formula & space group & theory & μ_0M [T] \\
\hline
Cs2LiMo3F12 & No. 166 & r²SCAN+U & 0.34 \\